First-principles data

AlSb (111)A on top of InP (111)B, coincidence cell 4 by r²SCAN+rVV10 (remark: not checked against measurements) → valence-band edge of AlSb above that of InP 0.77 eV, conduction-band edge of AlSb above that of InP 0.98 eV
CaHfO7Ti2 (space group P-1), Ti vacancy defect, site 2i at 0.08 0.48 0.25, in the growth that favours it most by r²SCAN with HSE06 band edges → energy of defect formation with the Fermi level at the gap centre 3.07 eV
Si (111) contacted by Hf2Si, with Te segregated at the interface by DFT-r2SCAN → energy per unit interface area 1.09 J/m²
Ba2SiN2 (space group Cmce), at 300 K by DFT-r2SCAN (remark: metallic, and in good metals electrons carry most of the heat; the lattice part leaves out scattering by electrons, so may be too high) → lattice thermal conductivity κL 1.8 W/m-K, lattice thermal conductivity without isotope scattering 1.8 W/m-K, κ_lat (grain size 100 nm) 1.5 W/m-K, lattice heat diffusivity 1.1 mm²/s, constant-volume volumetric heat capacity ρc_v 1.62 MJ/(m³ K), heat-capacity-weighted anharmonic linewidth-to-frequency ratio in percent 3.9
Co3Cu8Ni2 (space group R-3m) by DFT-r2SCAN → K0 181 GPa
Ga2In (space group I4/mmm) by MACE-MPA-0 (machine-learned potential) (remark: doubtful: it relaxed to a cell whose proportions differ from the given one's by over 8%) → elastic tensor component C44 8.09 GPa, Hill-averaged Poisson ratio 0.444, longitudinal wave velocity of the polycrystalline aggregate 2.850 km s⁻¹, isotropic aggregate VS 0.904 km s⁻¹, elastic Debye temperature θD 109.7 K
AgAlS4Si (space group I-4), +0.5% biaxial strain in the (001) plane by DFT-r2SCAN → minimum optical phonon frequency ω_min at the Γ point (imaginary modes negative) 64.66 cm⁻¹, average high-frequency dielectric constant 4.934, zero-frequency electronic refractive index (directional average) 2.221, birefringence (ne − no) -0.021
Sr2Au2In (space group C2/c) by DFT-r2SCAN (remark: metallic, and in good metals electrons carry most of the heat) → bulk modulus divided by modulus of rigidity 2.70, longitudinal sound velocity 2.93 km s⁻¹, transverse sound velocity 1.46 km s⁻¹, vm 1.63 km s⁻¹, Debye temperature θD 161 K, amorphous limit of the lattice thermal conductivity 0.36 W/m-K
C4H10AuO2PSe2 (space group Iba2) by DFT-r2SCAN → r2SCAN band gap before spin-orbit correction 1.92 eV
AlHo2 (space group Pnma) by DFT-r2SCAN → average net Bader charge per Ho atom 1.01 e, average net Bader charge per Al atom -2.02 e
BiSc3S6 (space group P21/m), at 300 K by DFT-r2SCAN → median mean free path Λ of thermal energy carriers 5.3 nm, median vg (heat carriers) 1.9 km s⁻¹, κ-weighted median phonon relaxation time 2.8 ps
RbYO2 (space group R-3m), interstitial O, in the growth that favours it most by r²SCAN with HSE06 band edges (remark: further charges may be stable) → formation energy E_f of the defect with charge 0 for a Fermi level at the top of the valence band 2.16 eV, formation energy E_f of the defect with charge -1 for a Fermi level at the top of the valence band 5.43 eV, formation energy E_f of the defect with charge -2 for a Fermi level at the top of the valence band 8.66 eV